Computed values

Calculations on Pr2Zn3Ge6 (Cmcm, orthorhombic) with r²SCAN+rVV10 yield a unit-cell volume of 865.0 Å³ and a number of atoms in the cell of 44.
With PBEsol, we obtain for germanium ditelluride (Fdd2, orthorhombic) a unit-cell volume (72 atoms) of 2537 Å³ and a volume per atom of 35.23 Å³.
Calculations on thiazyl fluoride trimer (R-3, rhombohedral) with r²SCAN+rVV10 yield a unit-cell volume (hexagonal axes) of 804.1 Å³ and a number of atoms in the cell of 54.
Calculations on RbVCl6 (R-3, rhombohedral) with r2SCAN yield a unit-cell volume (hexagonal axes, Z = 3) of 633.0 Å³.
With r2SCAN, we obtain for Zn2PAt (I-42d, tetragonal) a unit-cell volume of 428.1 Å³ and a number of formula units Z of 4.
Calculations on AgCuSn (I4/mmm, tetragonal) with PBE yield a unit-cell volume of 226.9 Å³, a number of formula units Z of 4 and a volume per atom of 18.91 Å³.
Calculations on PtNi3Cu3Al (R3m, rhombohedral) with MACE-MPA-0 (machine-learned potential) yield a unit-cell volume (hexagonal axes, 24 atoms) of 294.1 Å³.
With LDA, we obtain for H2AlI5 (P1, triclinic) a unit-cell volume of 244.7 Å³, a number of formula units Z of 1 and a volume per atom of 30.59 Å³.
Calculations on Ti3VC3 (Cmcm, orthorhombic) with r2SCAN yield a unit-cell volume of 311.8 Å³ and a number of atoms in the cell of 28.
With r2SCAN, we obtain for Rb2MgHF3 (Immm, orthorhombic) a unit-cell volume (Z = 2) of 227.6 Å³.
With PET-OMat-S (machine-learned potential), we obtain for Ba4SnTe3S12 (Pm) a unit-cell volume of 581.5 Å³ and a number of atoms in the cell of 20.
Calculations on Y2Si3O9 (P63/mcm, hexagonal) with MACE-MPA-0 (machine-learned potential) yield a unit-cell volume of 382.7 Å³ and a number of formula units Z of 2.
Calculations on ZrPtS2Se2 (P3m1, trigonal) with rVV10 yield a unit-cell volume of 136.0 Å³ and a number of atoms in the cell of 6.
Calculations on HfZr7C4N (R3m, rhombohedral) with HSE06 yield a unit-cell volume (hexagonal axes) of 606.6 Å³ and a number of atoms in the cell of 39.
Calculations on ZrTiMoPd (P4mm) with PBEsol yield a unit-cell volume (Z = 1) of 66.55 Å³.
Calculations on Ti2V2Mn (Fmmm, orthorhombic) with PBEsol yield a unit-cell volume of 272.0 Å³ and a number of atoms in the cell of 20.